r²SCAN run on LaIrSb (Pnma, orthorhombic) finished: wavelength (dip in reflectance) = 560 nm, reflectance (dip in reflectance) = 38 %
r²SCAN+rVV10 run on Ag5GaTe6 (C2/m, monoclinic) finished: wavelength (dip in reflectance) = 450 nm, reflectance (dip in reflectance) = 32 %
r²SCAN run on Sc3AgAl3Sn2 (P-62m, hexagonal) finished: wavelength (dip in reflectance) = 420 nm, reflectance (dip in reflectance) = 47 %
r²SCAN run on SrAgGa6 (P4/mmm, tetragonal) finished: wavelength (dip in reflectance) = 630 nm, reflectance (dip in reflectance) = 58 %
r²SCAN run on CuAu2Zn4 (R-3m, rhombohedral) finished: wavelength (dip in reflectance) = 410 nm, reflectance (dip in reflectance) = 42 %
r²SCAN run on CaNiAs (P63/mmc, hexagonal) finished: wavelength (dip in reflectance) = 560 nm, reflectance (dip in reflectance) = 38 %
r²SCAN run on fcc Rh finished: wavelength (dip in reflectance) = 410 nm, reflectance (dip in reflectance) = 74 %
r²SCAN run on CaAgAu4 (F-43m, cubic) finished: wavelength (dip in reflectance) = 530 nm, reflectance (dip in reflectance) = 53 %
r²SCAN run on Ca2Ni4SnSb3 (P-4m2) finished: wavelength (dip in reflectance) = 480 nm, reflectance (dip in reflectance) = 32 %
r²SCAN run on hcp Ir (P63/mmc) finished: wavelength (dip in reflectance) = 600 nm, reflectance (dip in reflectance) = 63 %
r²SCAN+rVV10 run on Cs2Se2Cl (C2/m, monoclinic) finished: wavelength (dip in reflectance) = 570 nm, reflectance (dip in reflectance) = 10 %
r²SCAN run on LiBaCu2P2 (P-3m1, trigonal) finished: wavelength (dip in reflectance) = 490 nm, reflectance (dip in reflectance) = 25 %
r²SCAN run on Pd5CuAl6 (Cmmm, orthorhombic) finished: wavelength (dip in reflectance) = 550 nm, reflectance (dip in reflectance) = 25 %
r²SCAN run on Sc2Ni3Rh3 (Pmmm, orthorhombic) finished: wavelength (dip in reflectance) = 650 nm, reflectance (dip in reflectance) = 53 %
r²SCAN run on ScAgIn2 (P4/mmm, tetragonal) finished: wavelength (dip in reflectance) = 400 nm, reflectance (dip in reflectance) = 48 %
r²SCAN run on SrCu6Al6 (Immm, orthorhombic) finished: wavelength (dip in reflectance) = 480 nm, reflectance (dip in reflectance) = 56 %